Calculated properties

When Cu2SnI4 [C2/m] is calculated with r2SCAN+rVV10, the ⟨q_Bader⟩(Cu) is 0.35 e, the ⟨q_Bader⟩(Sn) is 0.95 e and the ⟨q_Bader⟩(I) is -0.41 e. We ran r2SCAN on dysprosium disulfide [P4/nmm] and found that its ⟨q_Bader⟩(Dy) is 1.95 e and its ⟨q_Bader⟩(S) is -0.98 e. We ran r2SCAN on pyrite-type PtP2 [Pa-3] and found that its ⟨q_Bader⟩(Pt) is -0.17 e and its ⟨q_Bader⟩(P) is 0.09 e. We ran r2SCAN on Zn8Mg3Ca [P3m1] and found that its ⟨q_Bader⟩(Ca) is 1.28 e, its ⟨q_Bader⟩(Mg) is 1.52 e and its ⟨q_Bader⟩(Zn) is -0.73 e. We ran r2SCAN on AgSrBa4 [C2/c] and found that its ⟨q_Bader⟩(Ba) is 0.54 e, its ⟨q_Bader⟩(Sr) is -0.72 e and its ⟨q_Bader⟩(Ag) is -1.46 e. When AlBaGe3 [Fmm2] is calculated with r2SCAN, the ⟨q_Bader⟩(Ba) is 1.27 e, the ⟨q_Bader⟩(Al) is 1.36 e and the ⟨q_Bader⟩(Ge) is -0.88 e. When In6Ag6Y [Immm] is calculated with r2SCAN, the ⟨q_Bader⟩(Y) is 1.58 e, the ⟨q_Bader⟩(Ag) is -0.34 e and the ⟨q_Bader⟩(In) is 0.08 e. When Bi2O3 [R-3c] is calculated with r2SCAN, the ⟨q_Bader⟩(Bi) is 1.89 e and the ⟨q_Bader⟩(O) is -1.26 e. When Ba5P [P4/mmm] is calculated with r2SCAN, the ⟨q_Bader⟩(Ba) is 0.37 e and the ⟨q_Bader⟩(P) is -1.86 e. When AlPt12Sc3 [P4/mmm] is calculated with r2SCAN, the ⟨q_Bader⟩(Sc) is 1.72 e, the ⟨q_Bader⟩(Pt) is -0.61 e and the ⟨q_Bader⟩(Al) is 2.13 e. When bismuth monosulfide [P-3m1] is calculated with r2SCAN+rVV10, the ⟨q_Bader⟩(Bi) is 0.91 e and the ⟨q_Bader⟩(S) is -0.91 e. When Zn12Mg5La2 [R-3m] is calculated with r2SCAN, the ⟨q_Bader⟩(La) is 1.37 e, the ⟨q_Bader⟩(Mg) is 1.43 e and the ⟨q_Bader⟩(Zn) is -0.82 e. When AlPd8Se2 [C2/m] is calculated with r2SCAN, the ⟨q_Bader⟩(Pd) is -0.21 e, the ⟨q_Bader⟩(Al) is 1.97 e and the ⟨q_Bader⟩(Se) is -0.14 e. When Hg2RbBr4 [P1] is calculated with r2SCAN+rVV10, the ⟨q_Bader⟩(Rb) is 0.86 e, the ⟨q_Bader⟩(Hg) is 0.56 e and the ⟨q_Bader⟩(Br) is -0.50 e. When In8Ca3 [C2/m] is calculated with r2SCAN, the ⟨q_Bader⟩(Ca) is 1.34 e and the ⟨q_Bader⟩(In) is -0.50 e. We ran r2SCAN+rVV10 on USc3Na3Te8 [R-3m] and found that its ⟨q_Bader⟩(Na) is 0.85 e, its ⟨q_Bader⟩(Sc) is 1.71 e, its ⟨q_Bader⟩(U) is 1.77 e and its ⟨q_Bader⟩(Te) is -1.18 e. When Sn2Pd9Mn [P4/mmm] is calculated with r2SCAN, the ⟨q_Bader⟩(Mn) is 0.97 e, the ⟨q_Bader⟩(Pd) is -0.30 e and the ⟨q_Bader⟩(Sn) is 0.88 e. We ran r2SCAN on Pb2ZrTiO6 [R3] and found that its ⟨q_Bader⟩(Pb) is 1.40 e, its ⟨q_Bader⟩(Zr) is 2.65 e, its ⟨q_Bader⟩(Ti) is 2.31 e and its ⟨q_Bader⟩(O) is -1.29 e. When InPdTe [F-43m] is calculated with r2SCAN, the ⟨q_Bader⟩(Pd) is -0.41 e, the ⟨q_Bader⟩(In) is 0.68 e and the ⟨q_Bader⟩(Te) is -0.27 e. When AgNiAs2 [P-3m1] is calculated with r2SCAN, the ⟨q_Bader⟩(Ni) is 0.07 e, the ⟨q_Bader⟩(Ag) is 0.21 e and the ⟨q_Bader⟩(As) is -0.14 e. When Mo3W4Nb [Pmmm] is calculated with r2SCAN, the ⟨q_Bader⟩(Nb) is 0.76 e, the ⟨q_Bader⟩(W) is -0.22 e and the ⟨q_Bader⟩(Mo) is 0.05 e. We ran r2SCAN on Pd4NiCo [Cmmm] and found that its ⟨q_Bader⟩(Co) is 0.54 e, its ⟨q_Bader⟩(Ni) is 0.30 e and its ⟨q_Bader⟩(Pd) is -0.21 e. When GaIr2O6 [P321] is calculated with r2SCAN, the ⟨q_Bader⟩(Ga) is 2.03 e, the ⟨q_Bader⟩(Ir) is 1.95 e and the ⟨q_Bader⟩(O) is -0.99 e. We ran r2SCAN+rVV10 on AlNSCl3 [P21/c] and found that its ⟨q_Bader⟩(Al) is 2.48 e, its ⟨q_Bader⟩(N) is -1.57 e, its ⟨q_Bader⟩(S) is 1.46 e and its ⟨q_Bader⟩(Cl) is -0.79 e.